Computed values

crystal & space group & system & method & remark & result \\
\hline
Cr10ReW & No. 2 & +3% biaxial strain in the (001) plane & DFT (PBEsol) & - & DOS within ~0.4 eV of E_F 0.936 states/eV per atom; strain energy E_s 32.06 meV atom⁻¹; average in-plane stress (σ_xx + σ_yy)/2 (tensile > 0) 13.50 GPa \\
Al4CoNiRh2 & No. 166 & on the lattice of Rh2CoPtAl4 & r2SCAN meta-GGA & - & total magnetic moment per atom 0.21 μ_B/atom \\
NaBeSb & P63/mmc & - & r2SCAN+SOC & The undoped crystal's own electrons and holes change the coefficient by 10 μV/K or more up to 10¹⁸ per cm³ at 900 K, and the second set's often at heavier doping and lower temperature too. Those values hang on the gap, and on giving electrons and holes the same relaxation time. r2SCAN usually makes a gap too narrow. HSE06 gives these bands a gap of 1.27 eV & thermopower S (undoped, a direction, 600 K) 366 μV K⁻¹; thermopower S (undoped, a direction, 900 K) 220 μV K⁻¹; thermopower S (undoped, c direction, 900 K) -737 μV K⁻¹ \\
Sr2Pt3Zn4Ga & P-4m2 & - & r2SCAN meta-GGA & - & Sr-4d N(E_F) per eV per Sr atom 0.38; Pt-5d N(E_F) per eV per Pt atom 0.24; Zn-3d N(E_F) per eV per Zn atom 0.012; Ga-4s N(E_F) per eV per Ga atom 0.076; Ga-4p N(E_F) per eV per Ga atom 0.83 \\
HfN3RuV & No. 44 & - & PET-OMat-S (machine-learned potential) & doubtful: the cell is unstable against strain in DFT & bulk modulus 238 GPa \\
CaCoGa2 & No. 63 & - & r2SCAN meta-GGA & - & E_form -0.33 eV/atom \\
BaAuTe2 & I-42d & - & r2SCAN+rVV10 & - & plasma frequency ω_p 1.21 eV; v_F,rms 3.09 ×10⁵ m/s; ρ·λ 121 ×10⁻¹⁶ Ω m²; ħω_p,min 0.51 eV; highest plasma frequency ω_p in any direction 1.44 eV; ρλ along the most favorable axis 89.3 ×10⁻¹⁶ Ω m² \\
CoNiSi2Zr2 & No. 12 & +1.5% uniaxial strain along [100], other dimensions held & DFT (PBEsol) & - & DOS within ~0.2 eV of E_F 0.582 states/eV per atom; strain energy E_s 3.428 meV atom⁻¹; applied uniaxial stress (σ > 0 for tension) 4.866 GPa \\